Computed values

Q: What does r2SCAN give for rhombohedral Cd$_{6}$HgSe$_{3}$Te$_{4}$ [R3m, no. 160]?
A: The unit cell volume (hexagonal axes, Z = 3) is 1364 Å³.

Task: estimate the r2SCAN result for hexagonal TaWC$_{2}$ (tantalum tungsten carbide) [P6$_{3}$/mmc, no. 194].
Answer: volume of the conventional unit cell 173.0 Å³ and number of formula units Z 4

Q: What does PET-MAD-S 1.6 (machine-learned potential) give for tetragonal intermetallic TiPt$_{2}$In [P4/mmm, no. 123]?
A: The conventional cell volume (Z = 1) is 67.61 Å³.

Task: estimate the PBE result for trigonal YNdO$_{3}$ (yttrium neodymium oxide) [P3m1, no. 156].
Answer: unit cell volume (5 atoms) 72.76 Å³ and volume per atom 14.55 Å³

Task: estimate the r2SCAN result for Ir2ZnAl [Fm-3m].
Answer: conventional cell volume 215.1 Å³, number of formula units Z 4 and volume per atom 13.44 Å³

Q: What does r2SCAN give for rhombohedral Ca$_{3}$Co$_{2}$O$_{6}$ (calcium cobalt oxide) [R$\bar{3}$c, no. 167]?
A: The conventional cell volume (hexagonal axes) is 733.3 Å³, the number of atoms in the cell is 66 and the volume per atom is 11.11 Å³.

Q: What does PBEsol give for orthorhombic intermetallic Sc$_{2}$ZnAl [Cmmm, no. 65]?
A: The volume of the unit cell is 147.1 Å³ and the number of formula units Z is 2.

Q: What does r2SCANh give for Mg11PtW12O48 [P2]?
A: The conventional cell volume (Z = 1) is 787.0 Å³.

Task: estimate the rVV10 result for monoclinic MgNbVO$_{2}$F$_{8}$ [Cm, no. 8].
Answer: unit cell volume 392.1 Å³ and number of atoms in the cell 26

Q: What does r2SCAN0 give for rock-salt LaP?
A: The volume of the unit cell is 223.8 Å³ and the number of formula units Z is 4.

Task: estimate the PBEsol result for monoclinic Hf$_{2}$ZrO (hafnium zirconium oxide) [Cc, no. 9].
Answer: unit cell volume (Z = 4) 271.9 Å³

Q: What does LDA give for Ba2AgAuTe2F2 [P-4m2]?
A: The volume of the unit cell (Z = 1) is 182.1 Å³ and the volume per atom is 22.77 Å³.

Q: What does PBE+D3(BJ) give for monoclinic intermetallic K$_{4}$AgAuBi$_{2}$ [C2/m, no. 12]?
A: The unit cell volume is 546.7 Å³ and the number of formula units Z is 2.

Q: What does r2SCAN give for hexagonal MgTi$_{4}$AlN$_{2}$ (magnesium titanium aluminum nitride) [P$\bar{6}$m2, no. 187]?
A: The unit cell volume (Z = 1) is 110.3 Å³.

Task: estimate the r2SCAN result for triclinic K$_{7}$GdO$_{5}$ (potassium gadolinium oxide) [P1, no. 1].
Answer: unit cell volume (13 atoms) 279.9 Å³

Task: estimate the PET-OMAD-S (machine-learned potential) result for TiWN2 [P-6m2].
Answer: volume of the conventional unit cell (Z = 1) 39.00 Å³ and volume per atom 9.749 Å³

Task: estimate the HSE06 result for orthorhombic CsRbNa$_{2}$Zr$_{2}$O$_{6}$ [Amm2, no. 38].
Answer: volume of the conventional unit cell 416.4 Å³ and number of formula units Z 2

Task: estimate the PBEsol result for tetragonal BInN$_{2}$ [I$\bar{4}$2d, no. 122].
Answer: volume of the conventional unit cell 152.9 Å³ and number of atoms in the cell 16

Q: What does MACE-MPA-0 (machine-learned potential) give for rhombohedral intermetallic YNbNi$_{2}$Sn$_{2}$ [R3m, no. 160]?
A: The volume of the unit cell (hexagonal axes, 18 atoms) is 356.0 Å³.

Task: estimate the rMS-RPBEl result for Pt2AgZn [P4/mmm].
Answer: conventional cell volume 60.11 Å³ and number of formula units Z 1

Q: What does PET-MAD-S 1.6 (machine-learned potential) give for trigonal CdZnTe$_{2}$ (cadmium zinc telluride) [P3m1, no. 156]?
A: The cell volume V is 127.0 Å³ and the number of formula units Z is 1.

Task: estimate the r2SCAN+rVV10 result for zinc-blende GeC.
Answer: volume of the conventional unit cell 94.80 Å³ and number of atoms in the cell 8

Q: What does PET-OMat-S (machine-learned potential) give for BeAg₂GeSe₄ [I-4]?
A: The conventional cell volume is 378.4 Å³ and the number of atoms in the cell is 16.

Task: estimate the PBEsol result for LiLaRu2O6 [Imm2] (remark: doubtful).
Answer: cell volume V 221.1 Å³ and number of formula units Z 2

Task: estimate the PBEsol result for tetragonal TaCoSi (tantalum cobalt silicide) [P4/nmm, no. 129].
Answer: volume of the unit cell 90.26 Å³, number of atoms in the cell 6 and volume per atom 15.04 Å³

Task: estimate the r2SCAN result for monoclinic Cu$_{3}$Zr$_{5}$Te$_{12}$ (copper zirconium telluride) [P2/m, no. 10].
Answer: volume of the conventional unit cell 597.8 Å³ and number of formula units Z 1

Task: estimate the HSE06 result for cubic double perovskite Ba$_{2}$MgWO$_{6}$.
Answer: unit-cell volume (40 atoms) 531.4 Å³

Task: estimate the r2SCAN+D3(BJ)-ATM result for cubic Ba$_{2}$TaSnO$_{6}$ (barium tantalum tin oxide) [Fm$\bar{3}$m, no. 225].
Answer: unit cell volume 594.8 Å³ and number of formula units Z 4

Task: estimate the PBEsol result for orthorhombic Ta$_{2}$MoTiSi$_{4}$ (tantalum molybdenum titanium silicide) [Pmm2, no. 25].
Answer: volume of the unit cell (Z = 1) 120.7 Å³

Q: What does PBE give for pyrophanite (TiMnO$_{3}$) [R$\bar{3}$, no. 148] (remark: not the ground state)?
A: The volume of the conventional unit cell (hexagonal axes) is 329.6 Å³ and the number of formula units Z is 6.

Task: estimate the r2SCAN result for rhombohedral Ga$_{2}$CrMoO$_{6}$ (gallium chromium molybdenum oxide) [R3, no. 146].
Answer: unit cell volume (hexagonal axes) 306.0 Å³, number of atoms in the cell 30 and volume per atom 10.20 Å³

Q: What does r2SCAN give for cubic Mn$_{3}$Ge (manganese germanide) [Pm$\bar{3}$m, no. 221] (remark: doubtful)?
A: The unit cell volume (4 atoms) is 54.02 Å³.